ordered K1.5Na0.5N2Br (space group #8) (on the lattice of K3NaN4Cl2) was studied in DFT (PBEsol), where its lowest q = 0 optical phonon frequency ν_opt (minus sign if imaginary) equals 56.80 1/cm.

Sc2HfIr2 (space group P-3m1) was studied in r2SCAN meta-GGA, where its lowest q = 0 optical phonon frequency ν_opt (minus sign if imaginary) equals 122.2 1/cm.

HfCo2Si2 (space group #139) (-1% biaxial strain in the (110) plane) was studied in DFT (PBEsol), where its lowest q = 0 optical phonon frequency ν_opt (minus sign if imaginary) equals 141.1 1/cm.

NbAg3SeTe3 (space group #160) was studied in DFT (PBEsol), where its lowest q = 0 optical phonon frequency ν_opt (minus sign if imaginary) equals 38.82 1/cm, its direction-averaged optical dielectric constant equals 7.586 and its n∞ (orientational average) equals 2.754.

ordered Zr0.5Ti0.5Te2 (space group #10) (-2% uniaxial strain along [001]) was studied in rVV10, where its lowest q = 0 optical phonon frequency ν_opt (minus sign if imaginary) equals 72.55 1/cm.

Within r2SCAN meta-GGA, MgBe5S2Te4 (space group P3m1) (-1.5% uniaxial strain along [0001]) is found to have a lowest q = 0 optical phonon frequency ν_opt (minus sign if imaginary) of 31.00 1/cm.

Within DFT (PBEsol), WNb6Pd (space group I4/mmm) is found to have a lowest q = 0 optical phonon frequency ν_opt (minus sign if imaginary) of 116.8 1/cm, a phonon-limited in-plane resistivity ρab at 300 K of 18.28 μΩ·cm, a c-axis electron-phonon resistivity at 300 K of 29.06 μΩ·cm, a dimensionless electron–phonon coupling λel-ph of 0.438 and a mean free path of electrons at 300 K of 5.842 nm.

Within PET-MAD-S 1.6 (machine-learned potential), SnAg4 (space group #12) (remark: doubtful) is found to have a lowest q = 0 optical phonon frequency ν_opt (minus sign if imaginary) of 72.96 1/cm.